TaVMoC2 in R3m
functional: MACE-MPA-0 (machine-learned potential)
volume of the unit cell (hexagonal axes, 15 atoms): 172.5 Å³
volume per atom: 11.50 Å³

AlBrCa2O3 in P4/nmm
functional: r2SCAN
volume of the unit cell (Z = 2): 208.9 Å³

O8TiZr3 in Amm2
functional: SevenNet-l3i5 (machine-learned potential)
volume of the unit cell: 274.0 Å³
number of formula units Z: 2

F7GaPd in Imma
functional: r²SCAN+rVV10
volume of the unit cell (36 atoms): 468.0 Å³

Ti3Al5 in Pmmm
functional: r2SCAN
volume of the unit cell: 126.6 Å³
number of atoms in the cell: 8
volume per atom: 15.82 Å³

O6RuSbSr in P312
functional: r2SCAN
volume of the unit cell: 128.0 Å³
number of formula units Z: 1

Ba5F6Sb2Te5 in Cm
functional: rev-vdW-DF2
volume of the unit cell (36 atoms): 1004 Å³
volume per atom: 27.88 Å³

PtTi in Pnma
functional: EAM (force field)
remark: doubtful: it relaxed to a cell whose proportions differ from the given one's by over 8%
volume of the unit cell (8 atoms): 129.3 Å³

Ag2O9Os3 in Im-3
functional: r2SCAN
volume of the unit cell: 781.2 Å³
number of formula units Z: 4
volume per atom: 13.95 Å³

Os4GeSn3 in R3
functional: PBEsol
volume of the unit cell (hexagonal axes): 397.6 Å³
number of formula units Z: 3

Ag7AsS6 in P213
functional: PBE+D3
volume of the unit cell: 1119 Å³
number of formula units Z: 4
volume per atom: 19.98 Å³

PdV8 in I4/mmm
functional: MS-PBEl
volume of the unit cell: 242.3 Å³
number of atoms in the cell: 18

AgSn2Sr in Cmcm
functional: r2SCAN
volume of the unit cell: 429.6 Å³
number of atoms in the cell: 16

N3Nb2 in P-3m1
functional: PBEsol
volume of the unit cell: 51.33 Å³
number of atoms in the cell: 5

Ge2Ir3Sr in P6/mmm
functional: r2SCAN
volume of the unit cell: 106.4 Å³
number of formula units Z: 1
volume per atom: 17.73 Å³

AlO6Pb2Ta in Fm-3m
functional: GAM
volume of the unit cell: 503.3 Å³
number of atoms in the cell: 40

Li4MgPtS4 in C2/m
functional: HSEsol
volume of the unit cell: 349.4 Å³
number of atoms in the cell: 20

WO3 in P6mm
functional: r²SCAN+U
volume of the unit cell (Z = 3): 182.0 Å³

PdPtAg2 in F222
functional: PBEsol
volume of the unit cell: 249.7 Å³
number of formula units Z: 4

AlHfInNb in P4mm
functional: r2SCAN
volume of the unit cell (4 atoms): 75.88 Å³

BaKSb in F-43m
functional: SCAN
volume of the unit cell: 557.0 Å³
number of formula units Z: 4
volume per atom: 46.41 Å³

Hf3MoIr2 in Cmmm
functional: HSE06
volume of the unit cell (12 atoms): 209.3 Å³
volume per atom: 17.45 Å³

As2In5PSb2 in C2/m
functional: PBEsol
volume of the unit cell: 480.9 Å³
number of formula units Z: 2

CoFe5Ge2 in Pn-3m
functional: r2SCAN
volume of the unit cell (Z = 2): 188.5 Å³

CdHgSe2 in R3m
functional: PBE
volume of the unit cell (hexagonal axes): 362.6 Å³
number of formula units Z: 3
volume per atom: 30.21 Å³

La2S3 (lanthanum(III) sulfide) in Pnma
functional: MS2
volume of the unit cell (Z = 4): 497.2 Å³

Ag6BiSbSe6 in R3
functional: PBE
volume of the unit cell (hexagonal axes): 1084 Å³
number of atoms in the cell: 42
volume per atom: 25.81 Å³

rock salt lithium chloride
functional: HSEsol
volume of the unit cell: 129.0 Å³
number of atoms in the cell: 8
volume per atom: 16.12 Å³

WTi3O8 in Cmmm
functional: PET-OMat-S (machine-learned potential)
volume of the unit cell (Z = 2): 267.0 Å³

Li4SSe in R-3m
functional: PBEsol
volume of the unit cell (hexagonal axes): 293.0 Å³
number of formula units Z: 3

Hg3S5SeZn3 in P1
functional: r2SCAN
volume of the unit cell: 277.2 Å³
number of formula units Z: 1
volume per atom: 23.10 Å³

CdZn in Fd-3m
functional: PBE
volume of the unit cell: 288.9 Å³
number of formula units Z: 8